Compound, Space group, Case, Theory, Remark, Result
Sr3BN3, P4/mmm, -, r²SCAN, doubtful, hole effective mass (harmonic mean over directions) 0.612 m0
rhombohedral LuZnPO, No. 166, -2.4% uniaxial strain along [0001], HSE06, -, calculated band gap 2.0 eV
CaPdCu4, F-43m, -, HISS, -, lowest ω_opt(Γ) (< 0 if imaginary) 82.38 cm^-1
(12-38)-oriented rhombohedral Mn2Fe5Al surface, No. 166, -, r²SCAN, -, E_vac − E_F 4.1 eV